Simulation summary

| formula | space group | case | experimental value | method | remark | average linear thermal expansion coefficient at 300 K [×10⁻⁶ K⁻¹] | macroscopic Grüneisen parameter at 300 K | Cp (300 K) [J/(mol K)] | entropy at 298.15 K [J/(mol K)] |
|---|---|---|---|---|---|---|---|---|---|
| B2 YZn | Pm$\bar{3}$m | at 0.5 GPa | - | PBEsol | - | 11.76 | 1.248 | 50.56 | 83.52 |
| Ba2AlNbO6 | Fm-3m | - | - | r2SCAN | - | 8.668 | 1.773 | 199.8 | 195.2 |
| Cs$_{2}$PtH$_{6}$ | Fm$\bar{3}$m | - | - | PBEsol | doubtful | 38.21 | 1.425 | 126.99 | 201.96 |
| fcc Pd | - | - | linear thermal expansion coefficient = 11.2 10⁻⁶/K, Grüneisen parameter = 2.23 (fcc, 298 K, from expansion, compressibility and heat capacity), heat capacity = 26 J/(mol K) (300 K), standard entropy = 37 J/(mol K) | r2SCAN | - | 11.62 | 2.322 | 25.79 | 37.44 |